Simulation summary

crystal; symmetry; case; functional; remark; result; expt.
orthorhombic MgGeN2; -; interstitial N (N_i); r2SCAN with HSE06 band edges; -; "(2+/3+) level's depth below the conduction band minimum 4.10 eV; (+/2+) level relative to the valence band maximum 0.94 eV; (+/2+) level's depth below the conduction band minimum 3.20 eV; (0/+) level relative to the valence band maximum 1.53 eV; (0/+) level's depth below the conduction band minimum 2.61 eV"; -
wurtzite ZnO; P63mc; interstitial Li; r2SCAN with HSE06 band edges; -; (0/+) level's depth below the conduction band minimum 0.03 eV; ZnO (P63mc): defect level below the conduction band = 0.05 eV (for Li, donor, interstitial)
cadmium zinc telluride CdZnTe2; R3m, rhombohedral; Al-on-Zn substitution (AlZn); r2SCAN+rVV10 with HSE06 band edges; -; (0/+) level's depth below the conduction band minimum 0.02 eV; -
CdGeAsP; I212121, orthorhombic; Gd-on-Cd substitution (GdCd); r2SCAN with HSE06 band edges; 4f levels left out; (0/+) level's depth below the conduction band minimum 0.00 eV; -